First-principles data

Compound, Symmetry, Case, expt., Theory, Remark, Result
LaPdNi4, No. 65, -, -, HSE06, doubtful, lowest zone-center optical phonon frequency (negative if imaginary) 67.20 cm-1
InGaZnO4, No. 160, "+1.5% uniaxial strain along [1-100], other dimensions held", unstrained InGaZnO4 (phase not stated): electronic permittivity = 3.6, r²SCAN, -, lowest zone-center optical phonon frequency (negative if imaginary) 90.22 cm-1; mean clamped-ion dielectric constant 4.121; directionally averaged long-wavelength refractive index 2.030
rutile HfO2, -, -1% biaxial strain in the (001) plane, "unstrained HfO2 (monoclinic, P21/c): thermal conductivity = 1.14 W/(m K); unstrained HfO2 (phase not stated): thermal conductivity = 1.14 W/(m K) (298 to 698 K)", r²SCAN, -, "lowest zone-center optical phonon frequency (negative if imaginary) 99.32 cm-1; average lattice thermal conductivity at room temperature 26.69 W/mK; phonon thermal conductivity perpendicular to the c-axis at room temperature 23.26 W/mK; lattice thermal conductivity in the c direction at room temperature 33.53 W/mK; κl,avg (300 K, no isotope scattering) 26.84 W/mK"
famatinite Cu3SbS4, No. 121, +2.4% biaxial strain in the (100) plane, -, PBEsol, -, lowest zone-center optical phonon frequency (negative if imaginary) 76.09 cm-1